crystal	space group	functional	result
C20H16N4O4	P-1	r²SCAN+rVV10	N 2p PDOS per atom integrated over occupied states 3.3; centre of gravity of the occupied N 2p states with respect to the top of the valence band -6.68 eV
AgGaOS	P21/c	DFT-r2SCAN	Ag 4d PDOS per atom integrated over occupied states 9.8; centre of gravity of the occupied Ag 4d states with respect to the top of the valence band -3.43 eV; Ga 4s PDOS per atom integrated over occupied states 0.7; centre of gravity of the occupied Ga 4s states with respect to the top of the valence band -7.33 eV; Ga 4p PDOS per atom integrated over occupied states 0.8; centre of gravity of the occupied Ga 4p states with respect to the top of the valence band -4.41 eV
Mn2TaGa	Fm-3m	DFT-r2SCAN	Ga 4p PDOS per atom integrated over occupied states 2.8; centroid of the occupied Ga 4p PDOS (E_F = 0) -3.43 eV
Pd8CuSb2	Immm	DFT-r2SCAN	Sb 5p PDOS per atom integrated over occupied states 3.2; centroid of the occupied Sb 5p PDOS (E_F = 0) -4.73 eV
Nb8Co2RhSb4	I-42m	DFT-r2SCAN	Sb 5s PDOS per atom integrated over occupied states 1.4; centroid of the occupied Sb 5s PDOS (E_F = 0) -10.49 eV; Sb 5p PDOS per atom integrated over occupied states 3.4; centroid of the occupied Sb 5p PDOS (E_F = 0) -3.94 eV
CaAg4Ga2	P42/mnm	DFT-r2SCAN	Ag 4d PDOS per atom integrated over occupied states 9.8; centroid of the occupied Ag 4d PDOS (E_F = 0) -5.16 eV; Ga 4s PDOS per atom integrated over occupied states 1.5; centroid of the occupied Ga 4s PDOS (E_F = 0) -6.56 eV; Ga 4p PDOS per atom integrated over occupied states 2.8; centroid of the occupied Ga 4p PDOS (E_F = 0) -2.67 eV
La5Sn3O	I4/mcm	DFT-r2SCAN	La 5d PDOS per atom integrated over occupied states 1.9; centroid of the occupied La 5d PDOS (E_F = 0) -2.09 eV; La 4f PDOS per atom integrated over occupied states 0.1; centroid of the occupied La 4f PDOS (E_F = 0) -1.99 eV; Sn 5s PDOS per atom integrated over occupied states 1.4; centroid of the occupied Sn 5s PDOS (E_F = 0) -7.03 eV
MgCrV(PO4)2F2	P1	r²SCAN+U	O 2p PDOS per atom integrated over occupied states 5.1; centre of gravity of the occupied O 2p states with respect to the top of the valence band -4.34 eV; F 2p PDOS per atom integrated over occupied states 5.6; centre of gravity of the occupied F 2p states with respect to the top of the valence band -5.60 eV
In3Sn2Bi	P21/m	DFT-r2SCAN	Sn 5p PDOS per atom integrated over occupied states 2.4; centroid of the occupied Sn 5p PDOS (E_F = 0) -2.89 eV; Bi 6s PDOS per atom integrated over occupied states 1.7; centroid of the occupied Bi 6s PDOS (E_F = 0) -10.81 eV; Bi 6p PDOS per atom integrated over occupied states 3.1; centroid of the occupied Bi 6p PDOS (E_F = 0) -2.77 eV
Ti3Nb2Sn	Cmmm	DFT-r2SCAN	Ti 3d PDOS per atom integrated over occupied states 2.8; centroid of the occupied Ti 3d PDOS (E_F = 0) -1.23 eV; Nb 4d PDOS per atom integrated over occupied states 4.5; centroid of the occupied Nb 4d PDOS (E_F = 0) -1.36 eV; Sn 5s PDOS per atom integrated over occupied states 1.3; centroid of the occupied Sn 5s PDOS (E_F = 0) -8.05 eV
HfZr3BN3	Pm-3m	DFT-r2SCAN	N 2p PDOS per atom integrated over occupied states 4.1; centroid of the occupied N 2p PDOS (E_F = 0) -5.01 eV
Cs4PaO2(CO3)3	C2/c	DFT-r2SCAN	Cs 5p PDOS per atom integrated over occupied states 5.9; centre of gravity of the occupied Cs 5p states with respect to the top of the valence band -6.26 eV; Pa 6d PDOS per atom integrated over occupied states 1.7; centre of gravity of the occupied Pa 6d states with respect to the top of the valence band -3.30 eV; Pa 5f PDOS per atom integrated over occupied states 1.6; centre of gravity of the occupied Pa 5f states with respect to the top of the valence band -1.62 eV